compound, symmetry, case, theory, result
KSb(PO4)2, R-3, electrons, HSE06+SOC, Seebeck coefficient at 300 K and a carrier concentration of 1e+18 cm⁻³ -486 μV/K; Seebeck coefficient at 300 K and a carrier concentration of 1e+19 cm⁻³ -291 μV/K; Seebeck coefficient at 300 K and a carrier concentration of 1e+20 cm⁻³ -121 μV/K; Seebeck coefficient at 300 K and a carrier concentration of 1e+21 cm⁻³ -25 μV/K
LaCu2Ag2, I4/mmm, -, r2SCAN, free-carrier plasma energy without interband screening 4.70 eV; minimum unscreened plasma energy over polarizations 4.52 eV; ħω of the lowest plasmon 9.38 eV; plasmonic quality factor −ε1/ε2 at 633 nm 1.1; fraction of incident sunlight absorbed by an opaque specimen 32 %; luminous transmittance of a 10 nm thick film 43 %
Ca2VO4, Fd-3m, -, AM05, net magnetization 0.14 Bohr magnetons per atom
Sb4S2SeTe3, Imm2, -, HSE06, calculated E_gap 0.00 eV